monoclinic Cs2Tl2PtO6 (C2/m, #12) | r2SCAN meta-GGA | convex hull distance ΔE_hull: 0.0 meV per atom | cohesive energy (E_coh): 3.61 eV/atom | crystallographic density Dx: 7.96 g/cm^3 | energy of formation including the spin-orbit interaction: -1.035 eV/atom
monoclinic CsFeI3 (C2/c, #15) | HSE06 hybrid DFT | calculated minimum direct band gap: 3.46 eV | calculated band gap with SOC: 3.16 eV
triclinic Cu4O(PO4)2 (P-1, #2) | r2SCAN meta-GGA | bulk modulus: 84 GPa
orthorhombic Hf2Zn3Si (Fmmm, #69) | r2SCAN meta-GGA | formation enthalpy: -0.4 eV/atom